First-principles data

r2SCAN+rVV10 gives barium strontium zinc sulfide (BaSrZnS3) (space group Pnma) a mean atoms-in-molecules (AIM) charge on Ba of 1.47 e, a mean atoms-in-molecules (AIM) charge on Sr of 1.54 e, a mean atoms-in-molecules (AIM) charge on Zn of 0.86 e and a mean atoms-in-molecules (AIM) charge on S of -1.29 e.
DFT (r2SCAN) gives La2ZnIn3 (space group Cm) a mean atoms-in-molecules (AIM) charge on La of 1.29 e, a mean atoms-in-molecules (AIM) charge on Zn of -0.46 e and a mean atoms-in-molecules (AIM) charge on In of -0.71 e.
DFT (r2SCAN) gives Na3B6O10Br (space group Pnma) a mean atoms-in-molecules (AIM) charge on Na of 0.90 e, a mean atoms-in-molecules (AIM) charge on B of 2.44 e, a mean atoms-in-molecules (AIM) charge on O of -1.65 e and a mean atoms-in-molecules (AIM) charge on Br of -0.84 e.
r2SCAN+rVV10 predicts that strontium europium silver antimonide (SrEuAg2Sb2) (space group P-3m1) has a mean atoms-in-molecules (AIM) charge on Sr of 1.43 e, a mean atoms-in-molecules (AIM) charge on Eu of 1.35 e, a mean atoms-in-molecules (AIM) charge on Ag of -0.38 e and a mean atoms-in-molecules (AIM) charge on Sb of -1.01 e.
DFT (r2SCAN) gives ordered Ag2Ga2.5Al0.5 (space group P2/m) a mean atoms-in-molecules (AIM) charge on Ag of -0.15 e, a mean atoms-in-molecules (AIM) charge on Ga of -0.01 e and a mean atoms-in-molecules (AIM) charge on Al of 0.64 e.
DFT (r2SCAN) predicts that lithium calcium germanide (LiCaGe2) (space group Pnma) has a mean atoms-in-molecules (AIM) charge on Li of 0.85 e, a mean atoms-in-molecules (AIM) charge on Ca of 1.39 e and a mean atoms-in-molecules (AIM) charge on Ge of -1.12 e.
DFT (r2SCAN) gives TiAl3-type Ga3Ta a mean atoms-in-molecules (AIM) charge on Ta of 0.68 e and a mean atoms-in-molecules (AIM) charge on Ga of -0.23 e.
r2SCAN+rVV10 gives bismuth protactinium telluride (BiPaTe4) (space group P2/m) a mean atoms-in-molecules (AIM) charge on Bi of 0.83 e, a mean atoms-in-molecules (AIM) charge on Pa of 1.89 e and a mean atoms-in-molecules (AIM) charge on Te of -0.68 e.